Calculated properties

When IrIn4 in #123 is calculated with r2SCAN meta-GGA, the volume of the conventional unit cell (5 atoms) is 122.7 Å³.
We ran r2SCAN+U on Ba2CuFeO5 in P4/mmm and found that its volume of the conventional unit cell (9 atoms) is 123.7 Å³.
We ran PET-OMat-S (machine-learned potential) on Pt6Cu2Zn in #69 and found that its volume of the conventional unit cell is 524.6 Å³, its number of formula units Z is 4 and its volume per atom is 14.57 Å³.
We ran HSE06 hybrid DFT on Li2ZrF6 in P-31m and found that its volume of the conventional unit cell (9 atoms) is 100.4 Å³.
When TbTe in P63/mmc is calculated with r2SCAN meta-GGA, the volume of the conventional unit cell is 119.0 Å³ and the number of formula units Z is 2.
When FeCoPd6 in P4/mmm is calculated with r2SCAN meta-GGA, the volume of the conventional unit cell (8 atoms) is 114.6 Å³ and the volume per atom is 14.33 Å³.
When LuOF in #166 is calculated with HSE06 hybrid DFT, the volume of the conventional unit cell (hexagonal axes, Z = 6) is 225.5 Å³.
We ran r2SCAN-L on LaAg3Al2 in #191 and found that its volume of the conventional unit cell is 122.7 Å³ and its number of formula units Z is 1.
When Li2AgAl in #216 is calculated with r2SCAN meta-GGA, the volume of the conventional unit cell (Z = 4) is 246.9 Å³.
When ordered Cs0.5Li0.5NbO3 in #155 is calculated with MACE-MPA-0 (machine-learned potential), the volume of the conventional unit cell (hexagonal axes) is 410.6 Å³, the number of atoms in the cell is 30 and the volume per atom is 13.69 Å³.
We ran r2SCAN meta-GGA on Zr2Nb2C3 in #12 and found that its volume of the conventional unit cell is 193.2 Å³ and its number of formula units Z is 2.
When TiRh2Ga in #123 is calculated with DFT (PBEsol), the volume of the conventional unit cell (4 atoms) is 55.70 Å³.
When CsBiS2 in R3m is calculated with r2SCAN meta-GGA, the volume of the conventional unit cell (hexagonal axes) is 369.1 Å³, the number of formula units Z is 3 and the volume per atom is 30.76 Å³.
When K3(BF4)F2 in #36 is calculated with r2SCAN meta-GGA, the volume of the conventional unit cell is 664.4 Å³ and the number of atoms in the cell is 40.
When GeH3SCl3 in #8 is calculated with r2SCAN+rVV10, the volume of the conventional unit cell (16 atoms) is 314.1 Å³ and the volume per atom is 19.63 Å³.
When Hg2ZnS3 in P3m1 is calculated with SevenNet-0 (machine-learned potential), the volume of the conventional unit cell is 148.1 Å³ and the number of atoms in the cell is 6.